Computed values

[r²SCAN] MgMn2Ni3Si3 (Pnma, no. 62) (remark: the magnetic order is undecided): net magnetic moment per formula unit = 6.47 μB
[vdW-DF-cx] TiFe5 (F-43m) (remark: doubtful): net magnetic moment per formula unit = 10.46 μB
[r²SCAN] Ba4Sc2Ni2O9 (Fmmm): net magnetic moment per formula unit = 0.00 μB
[r²SCAN] Ti2Al4C5 (R-3m, no. 166): net magnetic moment per formula unit = 0.00 μB
[r²SCAN+rVV10] TeO2 (P42/mbc, no. 135): net magnetic moment per formula unit = 0.00 μB
[r²SCAN+rVV10] ZrPtCu4 (F-43m, no. 216): net magnetic moment per formula unit = 0.00 μB
[r²SCAN] BaSrNF (R3m, no. 160): net magnetic moment per formula unit = 0.00 μB
[r²SCAN+D4] SbOCl3 (P-1, no. 2): net magnetic moment per formula unit = 0.00 μB
[r²SCAN] BaLaNiO4 (P4/mmm, no. 123) (remark: the magnetic order is undecided): net magnetic moment per formula unit = 0.23 μB
[r²SCAN] LiMn2O4 (I41/amd, no. 141): net magnetic moment per formula unit = 7.0 μB
[r²SCAN] W2B7 (P-3m1): net magnetic moment per formula unit = 0.00 μB
[r²SCAN] Pd2Au7 (P-31m, no. 162): net magnetic moment per formula unit = 0.00 μB
[r²SCAN+rVV10] RbCuCrF6 (Pnma) (remark: the magnetic order is undecided): net magnetic moment per formula unit = 0.00 μB
[r²SCAN+rVV10] CrFe3As3 (P63/mmc, no. 194): net magnetic moment per formula unit = 10.69 μB
[r²SCAN] Bi2TeO6 (Cmce, no. 64): net magnetic moment per formula unit = 0.00 μB
[r²SCAN] Hf6VCrMn8 (I4/mmm) (remark: doubtful; another spin order may be lower): net magnetic moment per formula unit = 14.52 μB
[r²SCAN] Al6S7 (P21/m, no. 11): net magnetic moment per formula unit = 0.00 μB
[GGA-PBE] ScFe4Al8 (I4/mmm, no. 139): net magnetic moment per formula unit = 0.00 μB
[r²SCAN] spinel Zn2SiO4: net magnetic moment per formula unit = 0.00 μB
[r²SCAN] CaNi5Cu7 (Imm2): net magnetic moment per formula unit = 0.00 μB
[r²SCAN+rVV10] Cs2Ba25Ti2O28 (P4mm): net magnetic moment per formula unit = 0.17 μB
[r²SCAN] LaTh4N5 (I4/m): net magnetic moment per formula unit = 0.00 μB
[r²SCAN+rVV10] Ba2InS3Br (Amm2, no. 38): net magnetic moment per formula unit = 0.00 μB
[DFT-LDA] Fe3Co (R-3m, no. 166): net magnetic moment per formula unit = 8.26 μB
[DFT-LDA] Pt2NiCu3 (P-3m1) (remark: another spin order may be lower): net magnetic moment per formula unit = 0.77 μB
[GGA-PBEsol] Li5Ga2Al2 (P-3m1, no. 164): net magnetic moment per formula unit = 0.00 μB
[r²SCAN] Mg6MnCoO8 (P4/mmm, no. 123) (remark: other calculations of this phase find no net moment): net magnetic moment per formula unit = 2.00 μB
[r²SCAN] Nb2MnB2 (Immm, no. 71): net magnetic moment per formula unit = 0.00 μB
[GGA-PBEsol] ZrB (Cmcm, no. 63): net magnetic moment per formula unit = 0.00 μB
[r²SCAN] LiHgBi (F-43m): net magnetic moment per formula unit = 0.00 μB
[r²SCAN+rVV10] LiScS2 (R-3m, no. 166): net magnetic moment per formula unit = 0.00 μB
[HSE06+SOC] InMnGaF6 (P312, no. 149): net magnetic moment per formula unit = 5.00 μB